Simulation summary

Crystal & Symmetry & Case & Method & Remark & Result \\
\hline
TaAs & I4$_1$md, no. 109 & isolated W solute atom & r²SCAN & it replaces Ta & E$_{sol}$ at the solubility limit 0.65 eV; relaxation volume ΔV$_{rel}$ -2.5 Å³ per solute atom \\
L12 Ni$_3$Ge & - & isolated As solute atom & r²SCAN & it replaces Ge & E$_{sol}$ at the solubility limit 0.16 eV; relaxation volume ΔV$_{rel}$ 0.4 Å³ per solute atom \\
Co$_3$Ru & P$\bar{6}$m2, no. 187 & isolated Ni solute atom & r²SCAN & it replaces Ru & E$_{sol}$ at the solubility limit -0.42 eV; relaxation volume ΔV$_{rel}$ -3.6 Å³ per solute atom \\
Sc2RuAl3 & P63/mmc & dilute Pt solute & r²SCAN & it replaces Ru & E$_{sol}$ at the solubility limit -0.19 eV; relaxation volume ΔV$_{rel}$ 0.3 Å³ per solute atom \\
SrSn$_3$ & R$\bar{3}$m, no. 166 & isolated Cu solute atom & r²SCAN & it replaces Sn & E$_{sol}$ at the solubility limit 0.70 eV; relaxation volume ΔV$_{rel}$ -3.3 Å³ per solute atom \\
Ta$_4$N$_5$ & I4/m, no. 87 & dilute $\mathrm{O_{N}}$ & r²SCAN & - & E$_{sol}$ at the solubility limit 1.31 eV; relaxation volume ΔV$_{rel}$ 1.1 Å³ per solute atom \\
Nb$_2$B$_3$ & Cmcm, no. 63 & dilute $\mathrm{Sc_{Nb}}$ & r²SCAN & - & E$_{sol}$ at the solubility limit 0.15 eV; relaxation volume ΔV$_{rel}$ 1.1 Å³ per solute atom \\
L10 CoPt & P4/mmm, no. 123 & isolated Zr solute atom & r²SCAN & it replaces Co & E$_{sol}$ at the solubility limit 1.47 eV; relaxation volume ΔV$_{rel}$ 10.2 Å³ per solute atom; μ$_{solute}$ -0.1 μ_B \\
famatinite Cu3SbS4 & I-42m & dilute Se solute & r²SCAN & it replaces S & E$_{sol}$ at the solubility limit 0.20 eV; relaxation volume ΔV$_{rel}$ 6.0 Å³ per solute atom \\
W$_2$C & P$\bar{3}$1m, no. 162 & isolated Cr solute atom & r²SCAN & it replaces W & E$_{sol}$ at the solubility limit -0.05 eV; relaxation volume ΔV$_{rel}$ -2.0 Å³ per solute atom; μ$_{solute}$ 2.0 μ_B \\
L12 Fe$_3$Ge & - & isolated P solute atom & r²SCAN & it replaces Ge & E$_{sol}$ at the solubility limit 0.43 eV; relaxation volume ΔV$_{rel}$ -1.7 Å³ per solute atom \\
Bi3Se4 & R-3m & dilute W solute & r²SCAN+rVV10 & it replaces Se & E$_{sol}$ at the solubility limit 2.05 eV; relaxation volume ΔV$_{rel}$ -1.7 Å³ per solute atom \\
fct FePt & - & isolated Y solute atom & r²SCAN & it replaces Fe & E$_{sol}$ at the solubility limit 1.59 eV; relaxation volume ΔV$_{rel}$ 12.8 Å³ per solute atom \\
Ti$_2$Ag & I4/mmm, no. 139 & isolated Pd solute atom & r²SCAN & it replaces Ag & E$_{sol}$ at the solubility limit 0.11 eV; relaxation volume ΔV$_{rel}$ -3.6 Å³ per solute atom \\
Ta$_5$B$_6$ & Cmmm, no. 65 & dilute $\mathrm{O_{B}}$ & r²SCAN & - & E$_{sol}$ at the solubility limit 3.55 eV; relaxation volume ΔV$_{rel}$ 3.0 Å³ per solute atom \\
hexagonal Mn3Ge & P63/mmc & dilute Y solute & r²SCAN & it replaces Mn & E$_{sol}$ at the solubility limit 2.84 eV; relaxation volume ΔV$_{rel}$ 29.7 Å³ per solute atom \\